{"compound": "La2AlCd", "space_group": "Cmmm", "method": "r2SCAN meta-GGA", "unit cell volume (8 atoms) [Å³]": 232.0}
{"compound": "Cs2HgSe2", "space_group": "Pbam", "method": "vdW-DF3-opt2", "unit-cell volume (10 atoms) [Å³]": 398.2}
{"compound": "Ba2AuCuAl6", "space_group": "R-3m", "method": "DFT (PBEsol)", "volume of the unit cell (hexagonal axes) [Å³]": 687.1, "number of atoms in the cell": 30}
{"compound": "SmMg3Rh4", "space_group": "P4/mmm", "method": "r2SCAN meta-GGA", "cell volume V [Å³]": 260.5, "number of atoms in the cell": 16}
{"compound": "Ga2Al2Te3S3", "space_group": "Cm", "method": "rVV10", "unit cell volume [Å³]": 503.9, "number of atoms in the cell": 20, "volume per atom [Å³]": 25.19}
{"compound": "zincblende InN", "method": "TPSS", "volume of the unit cell (Z = 4) [Å³]": 128.2}
{"compound": "antifluorite Rb2S", "method": "DFT (PBEsol)", "cell volume V (12 atoms) [Å³]": 450.5, "volume per atom [Å³]": 37.54}
{"compound": "CSe2", "space_group": "C2/c", "method": "DFT-LDA", "conventional cell volume [Å³]": 300.8, "number of atoms in the cell": 12, "volume per atom [Å³]": 25.06}
{"compound": "ScGa3O6", "space_group": "R3", "method": "WC", "unit cell volume (hexagonal axes) [Å³]": 309.7, "number of atoms in the cell": 30, "volume per atom [Å³]": 10.32}
{"compound": "HfSeTe", "space_group": "P3m1", "method": "PBE+D3(BJ)", "cell volume V [Å³]": 79.39, "number of formula units Z": 1, "volume per atom [Å³]": 26.46}
{"compound": "TaTiRu2", "space_group": "P4/mmm", "method": "MACE-MPA-0 (machine-learned potential)", "cell volume (4 atoms) [Å³]": 60.61}
{"compound": "Ta5Mo2Re", "space_group": "P4mm", "method": "r2SCAN meta-GGA", "conventional cell volume [Å³]": 134.6, "number of formula units Z": 1}
{"compound": "Na3SmSc2Te6", "space_group": "C2/m", "method": "r²SCAN+rVV10", "volume of the unit cell (24 atoms) [Å³]": 712.1}
{"compound": "Ba2Ca2Au4As3P", "space_group": "Cm", "method": "PET-MAD-S 1.6 (machine-learned potential)", "cell volume V [Å³]": 586.0, "number of atoms in the cell": 24}
{"compound": "CaRuIrSi2", "space_group": "I-4m2", "method": "r2SCAN meta-GGA", "unit cell volume (Z = 2) [Å³]": 167.8}
{"compound": "CaCdSeS", "space_group": "P3m1", "method": "r2SCAN meta-GGA", "cell volume (Z = 1) [Å³]": 113.5}
{"compound": "W2SCl2", "space_group": "Cmcm", "method": "r²SCAN+rVV10", "unit-cell volume (60 atoms) [Å³]": 1286, "volume per atom [Å³]": 21.43}
{"compound": "CrMnRuSb", "space_group": "F-43m", "method": "r2SCAN meta-GGA", "unit cell volume [Å³]": 245.0, "number of atoms in the cell": 16}
{"compound": "Al3GaSiO8", "space_group": "Cm", "method": "r2SCAN meta-GGA", "conventional cell volume [Å³]": 254.6, "number of formula units Z": 2, "volume per atom [Å³]": 9.793}
{"compound": "CdSnSe2", "space_group": "P4mm", "method": "rev-vdW-DF2", "unit cell volume [Å³]": 108.7, "number of formula units Z": 1}
{"compound": "La2CrO4", "space_group": "I4/mmm", "method": "r²SCAN+U", "unit cell volume (Z = 2) [Å³]": 205.4}
{"compound": "Rb4Sn2Te7", "space_group": "C2", "method": "r²SCAN+rVV10", "unit cell volume (26 atoms) [Å³]": 1098}
{"compound": "Hf3Zr2S5Te5", "space_group": "P3m1", "method": "r²SCAN+D3(BJ)", "unit cell volume [Å³]": 396.1, "number of formula units Z": 1}
{"compound": "Cu2NiCl6", "space_group": "C2/m", "method": "r²SCAN+U", "unit cell volume (Z = 2) [Å³]": 402.7}
{"compound": "LaNi4In6", "space_group": "I-42m", "method": "PET-OMat-S (machine-learned potential)", "conventional cell volume (Z = 2) [Å³]": 440.4}
{"compound": "HfGeSi2O8", "space_group": "Pmmm", "method": "DFT (PBEsol)", "cell volume (12 atoms) [Å³]": 114.1, "volume per atom [Å³]": 9.508}
{"compound": "sudburyite (PdSb)", "space_group": "P63/mmc", "method": "LAK", "volume of the conventional unit cell [Å³]": 89.06, "number of formula units Z": 2}
{"compound": "Na3YF6", "space_group": "Fm-3m", "method": "DFT (PBEsol)", "unit cell volume [Å³]": 643.5, "number of formula units Z": 4}
{"compound": "Ca2Rh3Au", "space_group": "R-3m", "method": "r2SCAN meta-GGA", "volume of the conventional unit cell (hexagonal axes, 18 atoms) [Å³]": 330.3, "volume per atom [Å³]": 18.35}
{"compound": "Y3U2O10", "space_group": "C2/m", "method": "r2SCAN meta-GGA", "conventional cell volume [Å³]": 377.1, "number of atoms in the cell": 30}
{"compound": "UTa4C5", "space_group": "I4/m", "method": "r2SCAN meta-GGA", "volume of the unit cell (Z = 2) [Å³]": 238.0}
{"compound": "LiOH·H2O", "space_group": "C2/m", "method": "r²SCAN+rVV10", "unit cell volume [Å³]": 175.7, "number of atoms in the cell": 24}